First-principles data

crystal  symmetry  method  result
alpha-PtO2  P-3m1  DFT-LDA  unit cell volume (3 atoms) 32.47 Å³
ZrHfSe2Te2  P2/m  r2SCAN+rVV10+SOC  conventional cell volume 170.1 Å³; number of formula units Z 1; volume per atom 28.35 Å³